At the r²SCAN level, ZrRuGe (space group Ima2) shows a states at the Fermi level of 0.34 per eV per atom.

According to r²SCAN, AlZn2MgBa (space group I4mm) has a states at the Fermi level of 0.60 per eV per atom.